DFT results

Ba4CaZn5 (P4/mmm) was studied in r2SCAN meta-GGA, where its avg. Bader charge (Ba) equals 1.03 e, its avg. Bader charge (Ca) equals 1.29 e and its avg. Bader charge (Zn) equals -1.08 e. FrCeS2 (P63/mmc) was studied in r2SCAN+rVV10, where its avg. Bader charge (Fr) equals 0.79 e, its avg. Bader charge (Ce) equals 1.89 e and its avg. Bader charge (S) equals -1.34 e. MgTiO3 (P-1) was studied in r2SCAN meta-GGA, where its avg. Bader charge (Mg) equals 1.76 e, its avg. Bader charge (Ti) equals 2.27 e and its avg. Bader charge (O) equals -1.34 e. Within r2SCAN meta-GGA, Ti4VFe3 (P4/mmm) is found to have an avg. Bader charge (Ti) of 1.18 e, an avg. Bader charge (V) of -0.53 e and an avg. Bader charge (Fe) of -1.40 e. Within r2SCAN+U, CaAgCuF6 (P-1) is found to have an avg. Bader charge (Ag) of 1.28 e, an avg. Bader charge (Ca) of 1.69 e, an avg. Bader charge (Cu) of 1.44 e and an avg. Bader charge (F) of -0.74 e. Within r2SCAN meta-GGA, LiTlHgF6 (P-31c) is found to have an avg. Bader charge (Li) of 0.92 e, an avg. Bader charge (Tl) of 1.94 e, an avg. Bader charge (Hg) of 1.39 e and an avg. Bader charge (F) of -0.71 e. Within r2SCAN meta-GGA, Ca3Al2N4 (C2/c) is found to have an avg. Bader charge (Ca) of 1.45 e, an avg. Bader charge (Al) of 2.43 e and an avg. Bader charge (N) of -2.30 e. Ba2Sr6Pd (Fm-3m) was studied in r2SCAN meta-GGA, where its avg. Bader charge (Ba) equals 0.44 e, its avg. Bader charge (Sr) equals 0.30 e and its avg. Bader charge (Pd) equals -2.69 e.